Simulation summary

| Formula | Space group | Theory | Remark | Result |
|---|---|---|---|---|
| Cr4AlS8 | F-43m | PET-OMat-S (machine-learned potential) | - | cell volume V (Z = 4) 841.6 Å³ |
| lanthanum yttriate | R-3 | PET-MAD-S 1.6 (machine-learned potential) | - | cell volume V (hexagonal axes) 480.4 Å³; number of formula units Z 6 |
| SbScSe2Te | R3m | SevenNet-0+D3(BJ) (machine-learned potential) | doubtful: it relaxed to a cell whose proportions differ from the given one's by over 8% | cell volume V (hexagonal axes) 393.1 Å³; number of formula units Z 3 |
| NbIrP | Pnma | r²SCAN | - | cell volume V (Z = 4) 173.0 Å³ |
| InAl4As4Sb | R3m | GFN1-xTB (tight binding) | - | cell volume V (hexagonal axes) 695.8 Å³; number of formula units Z 3 |
| Ca4Mg2Co3Rh | C2 | MACE-MPA-0 (machine-learned potential) | - | cell volume V (Z = 2) 436.6 Å³ |
| LaScB2S6 | R-3 | r²SCAN | - | cell volume V (hexagonal axes, Z = 3) 661.2 Å³ |
| AuPd4In3 | P-6m2 | PBEsol | - | cell volume V (8 atoms) 144.8 Å³ |
| MnCoSn4 | I422 | SevenNet-0 (machine-learned potential) | not the ground state | cell volume V (12 atoms) 232.4 Å³ |
| CaMg | Pm-3m | PET-OMat-S (machine-learned potential) | - | cell volume V (2 atoms) 62.45 Å³ |
| ilmenite-type magnesium titanium trioxide | - | PET-OMat-S (machine-learned potential) | - | cell volume V (hexagonal axes, 30 atoms) 316.5 Å³ |
| Cs5Co2O6(O3) | P1 | r2SCAN+U | - | cell volume V 361.0 Å³; number of atoms in the cell 16 |